DFT results

DFT (r2SCAN) predicts that Pd5AuGa6 [Cmmm] has a Pd–Ga nearest-neighbor distance of 2.62 angstrom and an Au–Ga nearest-neighbor distance of 2.69 angstrom.